Computed values

- Ti2Zr2LaBa3N8 [Pm]: r2SCAN+rVV10 unit cell volume 524.5 Å³, number of formula units Z 2
- PtSnZrSe5S [Cm]: rev-vdW-DF2 unit cell volume 421.0 Å³, number of formula units Z 2